Simulation summary

Task: estimate the r²SCAN+U fit to orders result for rhombohedral NiTcO$_{3}$ in R3c.
Answer: magnon bandwidth by the fit to orders 114 meV, Curie-Weiss temperature by the fit to orders -583 K, magnon speed by the fit to orders 28.2 km/s and mean-field Néel temperature by the fit to orders 533 K

Task: estimate the r²SCAN+U fit to orders result for cubic rubidium cobalt trichloride (RbCoCl$_{3}$) in Pm$\bar{3}$m.
Answer: magnon bandwidth by the fit to orders 48 meV, Curie-Weiss temperature by the fit to orders -335 K, magnon speed by the fit to orders 20.7 km/s and mean-field Néel temperature by the fit to orders 277 K

Task: estimate the r²SCAN+U fit to orders result for monoclinic RbCoF$_{4}$ in P2$_{1}$/c.
Answer: magnon bandwidth by the fit to orders 42 meV, Curie-Weiss temperature by the fit to orders -324 K, magnon speed by the fit to orders 16.9 km/s and mean-field Néel temperature by the fit to orders 320 K

Q: What does r²SCAN+U fit to orders give for rhombohedral NiRhF$_{6}$ in R$\bar{3}$?
A: The magnon bandwidth by the fit to orders is 50 meV, the Curie-Weiss temperature by the fit to orders is 63 K and the spin-wave stiffness by the fit to orders is 67 meV Å².

Q: What does r²SCAN+U fit to orders give for rhombohedral CoPtF$_{6}$ in R$\bar{3}$?
A: The magnon bandwidth by the fit to orders is 3 meV, the Curie-Weiss temperature by the fit to orders is 11 K and the spin-wave stiffness by the fit to orders is 13 meV Å².

Q: What does r²SCAN+rVV10 fit to orders give for rhombohedral InCrSe$_{3}$ in R3m?
A: The magnon bandwidth by the fit to orders is 106 meV, the Curie-Weiss temperature by the fit to orders is 419 K and the spin-wave stiffness by the fit to orders is 61 meV Å².